Computed values

Task: estimate the HSE06 + spin-orbit coupling result for BaAgScS3 in P21/m.
Answer: intrinsic σ/τ along the most conductive axis at 900 K 0.00035 ×10¹⁸ per Ω m s, second-largest principal value of intrinsic σ/τ at 900 K 0.00019 ×10¹⁸ per Ω m s and smallest eigenvalue of the σ/τ tensor at zero doping and 900 K 3.4e-05 ×10¹⁸ per Ω m s

Q: What does HSE06 + spin-orbit coupling give for ordered Hg0.5Zn0.5Te in I-42d?
A: The intrinsic conductivity normalised by the relaxation time τ at 600 K is 0.0014 ×10¹⁸ per Ω m s and the intrinsic conductivity normalised by the relaxation time τ at 900 K is 0.031 ×10¹⁸ per Ω m s.

Q: What does r2SCAN + spin-orbit coupling give for Cu2InGaO4 in P-3m1 (remark: The undoped crystal's own electrons and holes change the coefficient by 10 μV/K or more up to 10¹⁸ per cm³ at 600 K and up to 10¹⁹ at 900 K, and the second set's often at heavier doping and lower temperature too. Those values, of which some even have their sign reversed, hang on the gap, and on giving electrons and holes the same relaxation time. r2SCAN usually makes a gap too narrow. HSE06 gives these bands a gap of 1.86 eV)?
A: The intrinsic a-axis conductivity normalised by the relaxation time τ at 600 K is 0.0080 ×10¹⁸ per Ω m s, the intrinsic a-axis conductivity normalised by the relaxation time τ at 900 K is 0.17 ×10¹⁸ per Ω m s, the undoped electrical conductivity over relaxation time along the c axis at 600 K is 0.0067 ×10¹⁸ per Ω m s and the undoped electrical conductivity over relaxation time along the c axis at 900 K is 0.14 ×10¹⁸ per Ω m s.

Task: estimate the HSE06 + spin-orbit coupling result for ZrSe2 in P63mc.
Answer: intrinsic a-axis conductivity normalised by the relaxation time τ at 600 K 0.0026 ×10¹⁸ per Ω m s, intrinsic a-axis conductivity normalised by the relaxation time τ at 900 K 0.092 ×10¹⁸ per Ω m s, undoped electrical conductivity over relaxation time along the c axis at 600 K 0.00073 ×10¹⁸ per Ω m s and undoped electrical conductivity over relaxation time along the c axis at 900 K 0.027 ×10¹⁸ per Ω m s

Task: estimate the r2SCAN + spin-orbit coupling result for ScNiP in Pnma (remark: The undoped crystal's own electrons and holes change the coefficient by 10 μV/K or more up to 10²⁰ per cm³ at 300 K, up to 10²⁰ at 600 K and up to 10²¹ at 900 K, and the second set's often at heavier doping and lower temperature too. Those values, of which some even have their sign reversed, hang on the overlap, and on giving electrons and holes the same relaxation time. r2SCAN can close a real gap. HSE06 gives these bands no gap).
Answer: intrinsic conductivity normalised by the relaxation time τ at 300 K 11 ×10¹⁸ per Ω m s, intrinsic conductivity normalised by the relaxation time τ at 600 K 16 ×10¹⁸ per Ω m s and intrinsic conductivity normalised by the relaxation time τ at 900 K 23 ×10¹⁸ per Ω m s

Task: estimate the r2SCAN + spin-orbit coupling result for Ca5P8 in C2/m.
Answer: intrinsic σ/τ along the most conductive axis at 900 K 0.0029 ×10¹⁸ per Ω m s, second-largest principal value of intrinsic σ/τ at 900 K 0.0028 ×10¹⁸ per Ω m s and smallest eigenvalue of the σ/τ tensor at zero doping and 900 K 0.00055 ×10¹⁸ per Ω m s

Task: estimate the r2SCAN + spin-orbit coupling result for In2Te2S in C2/m.
Answer: intrinsic σ/τ along the most conductive axis at 900 K 0.0026 ×10¹⁸ per Ω m s and second-largest principal value of intrinsic σ/τ at 900 K 0.00062 ×10¹⁸ per Ω m s

Task: estimate the r2SCAN + spin-orbit coupling result for TlBS3 in P21/c.
Answer: intrinsic conductivity normalised by the relaxation time τ at 900 K 7.8e-05 ×10¹⁸ per Ω m s